Calculated properties

Formula; Space group; Theory; DFT-RPBE adsorption energy E_ad of molecularly adsorbed N₂ [eV]
MnFe₅Ge₃ (0001) surface; P-31m; RPBE; -0.29